Pm-3m PrB6(111) on R-3m Bi2Te2Se(0001)
functional: r²SCAN+rVV10
remark: this method failed a lab check: work of separation
work per unit area to separate the interface into two free surfaces: 0.404 J m⁻²

HfSiO4(101)/HfS2(0001) stack
functional: r²SCAN+rVV10
work per unit area to separate the interface into two free surfaces: 0.50 J m⁻²
shortest interatomic distance across the interface: 2.78 Å
interface dipole potential: 0.73 eV

AlGaAs2(112) [zincblende (110)]/ScN(100) stack
functional: r²SCAN+rVV10
work per unit area to separate the interface into two free surfaces: 0.58 J m⁻²
shortest interatomic distance across the interface: 1.96 Å
interface dipole potential: 1.79 eV

TaC(100)/orthorhombic CaSnO3(001) stack
functional: r²SCAN+rVV10
remark: this method failed a lab check: work of separation
work per unit area to separate the interface into two free surfaces: 2.28 J m⁻²

SrIn2P2(0001)/GeS(001) stack
functional: r²SCAN+rVV10
work per unit area to separate the interface into two free surfaces: 0.868 J m⁻²
shortest interatomic distance across the interface: 2.53 Å
interface dipole potential: 0.0864 eV

Zn(0001)/B-terminated ReB2(0001)
functional: r²SCAN+rVV10
reversible work per unit area to separate the interface into two free surfaces: 1.05 J m⁻²
work of adhesion (lesser of the work of separation and twice the metal surface energy): 1.05 J m⁻²
Young contact angle θ_Y: 36 degrees
interface distance d_int: 2.42 Å

P63/mmc Ru(10-10) on I41/a BaWO4(001), fit 2
functional: r²SCAN+rVV10
remark: this method failed a lab check: work of separation
work per unit area to separate the interface into two free surfaces: 1.14 J m⁻²

Im-3m Na(111) on Pm-3m LaPd3(111)
functional: r²SCAN+rVV10
work per unit area to separate the interface into two free surfaces: 1.42 J m⁻²
shortest interatomic distance across the interface: 2.90 Å
contact potential difference V_CPD: -1.00 eV